Within DFT (r2SCAN), Pt6SnSb (space group P4mm, no. 99) is found to have a volume of the conventional unit cell of 417.1 Å³ and a number of formula units Z of 3. Within DFT (PBEsol), Ta2NbMo3C3 (space group P3m1, no. 156) is found to have a unit cell volume of 116.4 Å³, a number of atoms in the cell of 9 and a volume per atom of 12.94 Å³. HfAg5 (space group P4/mmm, no. 123) was studied in DFT (PBEsol), where its cell volume (Z = 1) equals 104.2 Å³. Within DFT (PBE), RuNbO4 (space group Cmmm, no. 65) is found to have a conventional cell volume (Z = 2) of 137.5 Å³.